Computed values

Compound; Space group; System; Theory; Result
SrPd2O4; I41/a, No. 88; -; r2SCAN; "states at the Fermi level per eV per atom of its element (Sr 4d) 0.039; states at the Fermi level per eV per atom of its element (Pd 4d) 0.55; states at the Fermi level per eV per atom of its element (O 2p) 0.28"
Ba2YGaS5; Cmc21, No. 36; -; r2SCAN+rVV10; "energy above hull 21 meV/atom; cohesive energy 5.09 eV/atom; density 4.21 g/cm³"
Ni5Ge; Cmmm, No. 65; (010) surface plane, film 15.5 angstroms in thickness; r2SCAN; "density of states within about 0.2 eV of the Fermi level 0.907 states/eV per atom; spin polarisation near the Fermi level -53.61 %; largest spin moment on one atom 0.450 μB"
monoclinic wolframite scandium orthoniobate; -; -; r2SCAN with the gap of HSE06, with independent particles; highest principal refractive index at 450 nm 2.31